Simulation summary

We ran r2SCAN meta-GGA on orthorhombic ErAu<sub>3</sub> (Pmmn) (remark: metallic, and in good metals electrons carry most of the heat) and found that its electronic contribution to the thermal conductivity at 300 K (Wiedemann–Franz law) is 48 W/m·K, its bulk modulus divided by modulus of rigidity is 3.64, its longitudinal sound velocity is 3.18 km s⁻¹, its shear sound velocity is 1.42 km s⁻¹, its average acoustic velocity is 1.61 km s⁻¹, its Debye temperature (Θ<sub>D</sub>) is 178 K and its amorphous limit of the lattice thermal conductivity is 0.47 W/m·K.
We ran r2SCAN+rVV10 on a sheet of TiSnPtS6 (Cm) (1 layer) and found that its energy of cleavage is 0.30 J m-2.